Calculated properties

Task: estimate the rSCAN result for Ga₃NP₂ (#156).
Answer: unit cell volume 104.8 Å³, number of formula units Z 1 and volume per atom 17.46 Å³

Q: What does HSE06 give for Co₂VSi₃ (#115)?
A: The unit cell volume (6 atoms) is 76.21 Å³.

Task: estimate the PET-MAD-S 1.6 (machine-learned potential) result for Sn₄Si₉C (#8).
Answer: unit cell volume 607.1 Å³ and number of atoms in the cell 28

Q: What does r2SCAN give for MnCoNiGe (#216)?
A: The unit cell volume is 193.3 Å³ and the number of atoms in the cell is 16.

Task: estimate the r2SCAN result for Sr₂LaWO₆ (#12).
Answer: unit cell volume (20 atoms) 300.7 Å³ and volume per atom 15.03 Å³

Task: estimate the PBEsol result for RhPt2 (P-3m1).
Answer: unit cell volume (3 atoms) 43.57 Å³

Task: estimate the PBEsol result for AgBSe₂ (#122).
Answer: unit cell volume (Z = 4) 297.5 Å³

Q: What does r2SCAN give for KLiMoO4 (P63)?
A: The unit cell volume (Z = 2) is 240.5 Å³.